Crystal & Space group & Case & Functional & Result \\
\hline
SnRb$_{2}$AsH & P2$_{1}$/m & - & r2SCAN+rVV10 & EFG V$_{zz}$ (H) 0.64 ×10²¹ V/m²; η$_{Q}$(H) 0.09; unsigned quadrupole coupling constant (QCC) of H 0.044 MHz; highest ν$_{NQR}$(H) 0.034 MHz \\
K2CaVCl6 & Fm-3m & - & r2SCAN+U+rVV10 & total magnetic moment per atom 0.00 μB/atom \\
NiAs-type niobium monosulfide & - & at 5 GPa & r²SCAN & relative volume variation -2.527 % \\
Zn$_{3}$Au$_{2}$Pt & P4/mmm & - & r²SCAN & real permittivity ε′ at 633 nm -14; imaginary dielectric function ε$_{2}$(633 nm) 6.4 \\
Sc4HfIr5 & P4/mmm & - & r²SCAN & volume 16.8 Å3/atom \\
Al$_{4}$GaAg$_{5}$Ba$_{2}$ & Amm2 & - & r²SCAN & unsigned quadrupole coupling constant (QCC) of Al 4.04 MHz; highest ν$_{NQR}$(Al) 1.11 MHz \\
Ga$_{2}$Ba$_{3}$Si$_{2}$ & Immm & - & r²SCAN & volume 30.6 Å3/atom \\
VMn$_{5}$O$_{12}$ & C2/m & - & r2SCAN+U+rVV10 & hole mass m$_{h}$ along the layers 7.6 mₑ; density of states effective mass of holes 12 mₑ; effective density of states for holes at T = 300 K 9.8e+20 cm⁻³; separation of the two highest valence bands in the VBM spin channel 0.88 eV; splitting between the highest spin-up and highest spin-down valence states 1.12 eV \\
SnSc$_{2}$S & R-3m & - & r²SCAN & Sc 3d electron count per atom (filled states) 2.0; occupied Sc 3d band center relative to the Fermi level -2.82 eV; Sn 5s electron count per atom (filled states) 1.5; occupied Sn 5s band center relative to the Fermi level -7.76 eV; Sn 5p electron count per atom (filled states) 3.0; occupied Sn 5p band center relative to the Fermi level -2.69 eV \\
Sc3Pd5Zn & P63/mcm & - & r²SCAN & imaginary part of the interband dielectric function at 3 eV 13; imaginary part of the interband dielectric function at 5 eV 9.8 \\
V3AsTe3 & P63/m & at 300 K & r²SCAN & lattice thermal conductivity along the a axis within a single 100 nm grain 1.7 W/(m·K); lattice contribution to the thermal conductivity along b within one grain of size 100 nm 1.7 W/(m·K); intragranular κ$_{lat}$ along the c axis (grain size 100 nm) 3.6 W/(m·K) \\
AuCu$_{2}$AsSe$_{4}$ & I-42m & - & r²SCAN & average QTAIM atomic volume of Cu 15.0 Å3; average QTAIM atomic volume of Au 26.0 Å3; average QTAIM atomic volume of As 19.8 Å3; average QTAIM atomic volume of Se 26.3 Å3 \\
half-Heusler BiPdHo & - & - & r²SCAN & color coordinate L* 74; CIELAB a* (+ red, − green) -1; b* value 1; CIE 1976 a,b chroma 1 \\
NiAs-type scandium monotelluride & P6$_{3}$/mmc & - & PET-OMat-S (machine-learned potential) & volume 26.0 Å3/atom \\
Sc2FeCo3 & - & (10-10) film, about 8 Å thick (on the ordered crystal's own axes), with Nb for the outermost Sc & r²SCAN & density of states N(E) averaged over approximately E$_{F}$ ± 0.2 eV 1.035 states/eV per atom; DOS spin polarization near E$_{F}$ -34.56 %; largest on-site spin moment 2.716 μ_B \\
In$_{2}$Se$_{3}$ (indium(III) selenide) & I4$_{1}$md & at 300 K & r2SCAN+rVV10 & cubic anharmonic force as a percentage of the harmonic force at classical thermal displacements 21; 100 × τ$_{4ph}$⁻¹/τ$_{total}$⁻¹ for heat-carrying modes 36; percentage contribution of tunneling to thermal conductivity 9 \\